{"compound": "Pd3Te", "space_group": "Fm-3m", "method": "r²SCAN", "ε_2 at 0.5 eV excluding the intraband (Drude) term": 66, "ε_2 at 0.75 eV excluding the intraband (Drude) term": 31, "ε_2 at 1 eV excluding the intraband (Drude) term": 19, "ε_2 at 1.25 eV excluding the intraband (Drude) term": 14, "ε_2 at 1.5 eV excluding the intraband (Drude) term": 13, "ε_2 at 2 eV excluding the intraband (Drude) term": 19}
{"compound": "tetragonal ZrTiN2", "space_group": "P4/mmm, #123", "method": "r²SCAN", "ε_2 at 0.5 eV excluding the intraband (Drude) term": 12, "ε_2 at 0.75 eV excluding the intraband (Drude) term": 3.9, "ε_2 at 1 eV excluding the intraband (Drude) term": 2.8, "ε_2 at 1.25 eV excluding the intraband (Drude) term": 2.6, "ε_2 at 1.5 eV excluding the intraband (Drude) term": 3.0, "ε_2 at 2 eV excluding the intraband (Drude) term": 1.2}